DFT results

## CaMg5As4 in P-3m1
r²SCAN results
electronic band gap at the r2SCAN level without SOC: 1.51 eV

## RbK2AsBr6 in R3
r²SCAN results
electronic band gap at the r2SCAN level without SOC: 3.40 eV

## LiCdSb in F-43m
r²SCAN results
electronic band gap at the r2SCAN level without SOC: 0.84 eV

## K2PtO2 in Cmc21
r²SCAN results
electronic band gap at the r2SCAN level without SOC: 2.18 eV

## Rb4AuCl3 in Cmmm
r²SCAN results
electronic band gap at the r2SCAN level without SOC: 3.75 eV

## K3Ac(BO3)2 in P-3m1
r²SCAN results
electronic band gap at the r2SCAN level without SOC: 3.33 eV

## Cs2PoCl6 in Fm-3m
r²SCAN results
electronic band gap at the r2SCAN level without SOC: 3.53 eV

## RbKBe2Cl6 in C2/c
r²SCAN results
electronic band gap at the r2SCAN level without SOC: 6.12 eV